When Cu3TaTe3S (R3m) is calculated with r2SCAN+rVV10, the unit-cell volume (hexagonal axes, Z = 3) is 584.9 Å³. When V2Ta4C3 (P3m1, No. 156) is calculated with PET-OMAD-S (machine-learned potential), the cell volume V is 113.8 Å³ and the number of atoms in the cell is 9. When AuAgMg2 (P4/mmm, No. 123) is calculated with SevenNet-l3i5 (machine-learned potential), the unit-cell volume is 73.12 Å³, the number of atoms in the cell is 4 and the volume per atom is 18.28 Å³. We ran MS-PBEl on GaInSc4N2 (P-6m2, No. 187) and found that its unit cell volume is 133.8 Å³, its number of formula units Z is 1 and its volume per atom is 16.72 Å³.